crystal; symmetry; case; method; remark; result
K2NbSi6O15; P-1; -; r2SCAN meta-GGA; -; me* 29.00 m_0
Sc5Rh4Ir; P4/mmm; -; r2SCAN meta-GGA; -; "scandium 3d density of states at the Fermi energy per eV per scandium atom 0.18; rhodium 4d density of states at the Fermi energy per eV per rhodium atom 0.22; iridium 5d density of states at the Fermi energy per eV per iridium atom 0.24"
PtGeS3; C2/m; T/K = 300; r²SCAN+rVV10; -; "median phonon group velocity (heat-carrying modes, minimum-κ direction) 0.91 km/s; median lifetime of heat-carrying phonons along the direction of lowest thermal conductivity 30 ps"
GaY3N4; C2/m; -; TASK; -; mh* (harmonic average over directions) 0.556 m_0
RbK2SnSb3; Cm; -; r²SCAN+rVV10; -; "L* (CIELAB colour) 66; a* value -2; CIE 1976 b* coordinate -3; C* (CIELAB color) 4"
In2Ta3Cl9; C2/m; -; r²SCAN+rVV10; -; barycentre of the filled part of the Cl 3p band referenced to the valence band edge Ev -4.85 eV
Hf3Co; Cmcm; -; r2SCAN meta-GGA; -; net spin moment 0.00 Bohr magnetons per atom
ScHfSnC; P-3m1; -; r2SCAN meta-GGA; -; density of states at the Fermi level 0.42 per eV per atom
Zr2Cu2Si3; Cmcm; -; r2SCAN meta-GGA; -; E_form -0.59 eV per atom
zirconium trisulphide (ZrS3); P21/m; substitutional Te impurity at the Zr site (TeZr), 1-in-8 replacement; r²SCAN+D3(BJ)-ATM; -; energy of substitution 6.63 eV
Co3BeSi2P2; R-3m; -; r2SCAN meta-GGA; -; bulk modulus B0 185 GPa
Tl2AgCrS4; C2/c; -; r²SCAN+rVV10; -; calculated SOC-corrected band gap 0.00 eV
HfZrCS; P63mc; -; r2SCAN meta-GGA; -; worst-axis ρ0λ 45.7 ×10⁻¹⁶ Ω m²
Hg7Se6Te; R3m; -; SevenNet-0+D3(BJ) (machine-learned potential); -; cell volume per atom 30.3 Å³/atom
Li5Co3O8; C2/m; -; r²SCAN+U; -; "distance to the convex hull 11 meV/atom; theoretical density 4.46 g cm⁻³"
Ba2LaTaS6; R-3; -; r2SCAN meta-GGA; -; "lowest ω_opt(Γ) (< 0 if imaginary) 41.04 cm^-1; average high-frequency dielectric constant 7.196; static refractive index n(0) averaged over directions 2.683"
Ca8AsP3I4; R-3m; P vacancy (VP), at the chemical potential limit most favorable to the defect; r²SCAN+rVV10 with HSE06 band edges; further charges may be stable; "E_f(q = +3, EF = E_VBM) -2.23 eV; E_f(q = +2, EF = E_VBM) -2.30 eV; E_f(q = +1, EF = E_VBM) -1.35 eV"
Ca2CoPdN; P4/mmm; -; r2SCAN meta-GGA; -; "plasma frequency 1.36 eV; Fermi-surface rms average of vF 3.88 ×10⁵ m/s; electrical resistivity times electron MFP 115 ×10⁻¹⁶ Ω m²; ωp,min 1.01 eV; maximum plasma energy ħω_p 1.87 eV; ρ0λ along the best axis 70.0 ×10⁻¹⁶ Ω m²"
Ba2Pd; I41/amd; -; DFT (PBEsol); -; calculated energy gap 0.00 eV
Nb3WS8; Cm; neutral B at an interstitial site (B_i), 36-atom host supercell; r²SCAN-L; -; DOS within ~0.4 eV of EF 0.389 states/eV per atom
elemental tin (Sn); -; thin (110)-oriented layer, thickness: approx. 8 Å; HSE06 hybrid DFT; -; DOS within ~0.2 eV of EF 0.447 states/eV per atom
CuAgZnGa; P4mm; -; r2SCAN meta-GGA; -; density of states at the Fermi level 0.24 per eV per atom
B7NP6; I-4m2; -1.5% biaxial strain parallel to (001); DFT (PBEsol); -; cell volume per atom 10.5 Å³/atom
Sr3LaP3; P213; -; r²SCAN+rVV10 shifted to the HSE06 gap; -; "direct-transition absorption coefficient α(589 nm) 6.1 per μm; theoretical maximum power conversion efficiency of a 0.5 μm thick solar cell from direct absorption 25.7 %"